Simulation summary

Task: estimate the r²SCAN+rVV10 result for ordered MgSe<sub>0.75</sub>S<sub>0.25</sub> in R3m (300 K).
Answer: lattice thermal conductivity 16 W/(m·K), isotopically pure lattice thermal conductivity 17 W/(m·K), lattice thermal conductivity κ<sub>L</sub> for 100 nm grains 8.6 W/(m·K), phononic thermal diffusivity 11 mm²/s, constant-volume volumetric heat capacity ρc_v 1.50 MJ/(m³ K) and anharmonic phonon line width in % of frequency (heat-capacity-weighted average) 0.74